Simulation summary

Formula; Symmetry; System; Functional; Isochoric heat capacity Cv [MJ/(m³ K)]
Sr2BN2Br; R-3m; at a temperature of 300 K; r²SCAN; 1.51